Simulation summary

Rb$_{2}$K$_{2}$AgAuP$_{2}$ in C2, 1 + 1 superlattice | r2SCAN | enthalpy of formation -0.5 eV/atom
indium monoarsenide in R3m | r2SCAN+rVV10 | modulus of rigidity 28 GPa | E-modulus 73 GPa; vs experiment: InAs (F-43m): shear modulus 28 GPa, Young's modulus 74 GPa
RbAu(SO$_{4}$)$_{2}$ in P$\bar{1}$, at 300 K | r2SCAN | lattice contribution to the b-axis thermal conductivity 0.68 W/(m K) | lattice thermal conductivity κ$_{l}$ in the c direction 0.86 W/(m K)
In$_{2}$AlAsSe$_{3}$ in Cm | r2SCAN and r2SCAN+rVV10 (remark: signs depend on the cell's orientation) | clamped-ion electro-optic coefficient r$_{42}$ -3.99 pm/V | clamped-ion electro-optic coefficient r$_{23}$ -4.08 pm/V | clamped-ion electro-optic coefficient r$_{11}$ 3.54 pm/V | clamped-ion electro-optic coefficient r$_{31}$ -1.59 pm/V | clamped-ion electro-optic coefficient r$_{51}$ 1.87 pm/V | clamped-ion electro-optic coefficient r$_{53}$ -1.71 pm/V
Ru2GaAl in P4/mmm | r2SCAN | partial DOS of Ru 4d states at E$_{F}$ per eV and Ru atom 1.47 | partial DOS of Ga 4s states at E$_{F}$ per eV and Ga atom 0.007 | partial DOS of Ga 4p states at E$_{F}$ per eV and Ga atom 0.14 | partial DOS of Al 3p states at E$_{F}$ per eV and Al atom 0.15
CsKOsO4 in I-4 | BLYP (remark: without LO-TO splitting) | ω$_{max}$(Γ) 836 cm-1
Sc4B2SbTe in P-6m2 | r2SCAN | enthalpy of formation -0.6 eV/atom
NbMo$_{3}$Ga$_{2}$C$_{2}$ in P3m1 | r2SCAN | ε$_{2}$ at 0.5 eV excluding the intraband (Drude) term 35 | ε$_{2}$ at 0.75 eV excluding the intraband (Drude) term 32 | ε$_{2}$ at 1 eV excluding the intraband (Drude) term 41 | ε$_{2}$ at 1.25 eV excluding the intraband (Drude) term 39 | ε$_{2}$ at 1.5 eV excluding the intraband (Drude) term 22 | ε$_{2}$ at 2 eV excluding the intraband (Drude) term 15
BiMnO4 in I41/a | r2SCAN+U shifted to the HSE06 gap | calculated onset–gap separation (E$_{onset}$ − E$_{gap}$) 0.07 eV | optical absorption edge at 10 μm⁻¹ (direct transitions only) 2.28 eV | α at 589 nm (direct transitions only) 0.00 per μm | ideal solar cell efficiency for a 0.5 μm thick absorber with direct absorption only 17.8 %
Ba$_{3}$Ge$_{2}$N$_{2}$ in P2$_{1}$/m | r2SCAN | plasma frequency 2.0 eV | Fermi-surface rms of the electron group velocity 0.45 ×10⁶ m/s | N_↑(E$_{F}$) + N_↓(E$_{F}$) 0.19 per eV per atom | EPC constant λ 0.23 | transport EPC parameter 0.23 | phonon energy at 50% of the integrated transport EPC strength λ$_{tr}$ 14 meV
FeSe in I-4m2 | r2SCAN | magnetization M 0.0 μB/atom
B2Al5As4Sb3 in R3m | r2SCAN | mass density 4.278 g cm⁻³ | nearest-neighbor distance averaged over all atoms 2.395 Å | a-axis length 3.990 Å | lattice constant c 69.37 Å | average B-site bond length (4 nearest neighbors) 2.371 Å
Ti4GeC2P in P-6m2, neutral P-on-Ge antisite, 32-atom cell, from the pure elements | r2SCAN+D3(BJ) | defect formation energy -0.4 eV
La3InO6 in Cmc21, Ni on In's site | r2SCAN with HSE06 band edges | E(+/2+) - E$_{VBM}$ 0.62 eV | E$_{CBM}$ - E(+/2+) 3.66 eV | E(2-/-) - E$_{VBM}$ 3.35 eV | E$_{CBM}$ - E(2-/-) 0.92 eV | E(3-/2-) - E$_{VBM}$ 4.23 eV
Zr$_{6}$Ge$_{2}$Si in P$\bar{6}$2m | r2SCAN | ρλ product along the least favorable axis 63.5 ×10⁻¹⁶ Ω m²
Cs$_{2}$CdGeS$_{3}$O in P1 | PBEsol (remark: doubtful) | harmonic mean of the directional hole effective masses 1.892 m_e
YPSe3S in P-1, electrons | HSE06 + spin-orbit coupling | 900 K Seebeck coefficient when doped to 1e+18 carriers per cubic centimeter -681 μV/K | 900 K Seebeck coefficient when doped to 1e+19 carriers per cubic centimeter -483 μV/K | 900 K Seebeck coefficient when doped to 1e+20 carriers per cubic centimeter -288 μV/K | 900 K Seebeck coefficient when doped to 1e+21 carriers per cubic centimeter -115 μV/K
Na8SnSi6O18 in R-3m | r2SCAN | hull distance 0.0 meV atom⁻¹ | E$_{coh}$ 5.36 eV/atom | mass density 3.18 g cm⁻³ | formation energy with SOC -2.602 eV/atom
Ca$_{3}$Ga$_{5}$ in Cmcm, holes | r2SCAN + spin-orbit coupling (remark: The undoped crystal's own electrons and holes change the coefficient by 10 μV/K or more up to 10²¹ per cm³ at 300 K, up to 10²¹ at 600 K and up to 10²¹ at 900 K, and the second set's often at heavier doping and lower temperature too. Those values hang on the overlap, and on giving electrons and holes the same relaxation time. r2SCAN can close a real gap. HSE06 gives these bands no gap) | maximum PF/τ at 900 K 6.6 ×10¹⁰ W/(m K² s)
beryllium selenate in I$\bar{4}$ | PBEsol | orientationally averaged refractive index in the long-wavelength limit 1.681 | signed birefringence (n$_{ε}$ − n$_{ω}$) 0.030; vs experiment: BeSeO4 (phase not stated): refractive index 1.542 (at 589 nm, only one index listed)
Sr$_{5}$Sn$_{3}$F in I4/mcm | r2SCAN (remark: metallic, and in good metals electrons carry most of the heat) | K/G 1.44 | speed of sound (longitudinal) 3.81 km s⁻¹ | sound velocity v$_{T}$ (shear mode) 2.28 km s⁻¹ | v$_{m}$ 2.53 km s⁻¹ | characteristic Debye temperature Θ 235 K | minimal lattice thermal conductivity (k$_{min}$) 0.45 W/(m K)
YRh$_{2}$Sn in I4/mmm | r2SCAN | V/N 18 Å3/atom
Ti4FeCo5 in P4/mmm | r2SCAN | K$_{0}$ 167 GPa
Zr$_{6}$C$_{3}$O$_{2}$ in C2/m, helium in an interstitial position (He$_\text{i}$) | r2SCAN | He binding energy (one added atom) -2.76 eV | relaxation volume of one He interstitial 5.1 Å³ | change in total magnetic moment of the cell on adding one He atom 0.00 μ_B
U3Cu3Sb4 in I-43d | r2SCAN | magnitude of C$_{Q}$(Sb) 225 MHz | highest Sb NQR frequency 66.9 MHz
Nb$_{2}$Mo in I4/mmm, (102) surface | r2SCAN | work function φ 4.2 eV
MgPbCdO$_{2}$ICl in Cm | r2SCAN | V/N 22 Å3/atom
GaAlVF6 in P312 | r2SCAN+U | electron effective mass 1.10 m_e
ScTiIrGa in P4mm | r2SCAN | partial DOS of Sc 3d states at E$_{F}$ per eV and Sc atom 0.75 | partial DOS of Ti 3d states at E$_{F}$ per eV and Ti atom 1.13 | partial DOS of Ir 5d states at E$_{F}$ per eV and Ir atom 0.65 | partial DOS of Ga 4s states at E$_{F}$ per eV and Ga atom 0.051 | partial DOS of Ga 4p states at E$_{F}$ per eV and Ga atom 0.15
lead(II) zirconate in Imma | r2SCAN | electron effective mass 0.35 m_e
FeO$_{3}$ in Pm$\bar{3}$m, double counting: fixed, bands: pbesol, kelvin: 600 | PBEsol+DMFT at 600 K with a fixed double counting | relative DMFT spectral weight of the magnetic ions at the poorer gap edge (taken as 0 for no gap or a gap set by a wide band) 0.00 % | average long-lived magnetic moment of the Fe atoms from DMFT 1.69 μ_B
Sn$_{3}$Ge in Pmma, (103) surface | r2SCAN | work function φ 4.4 eV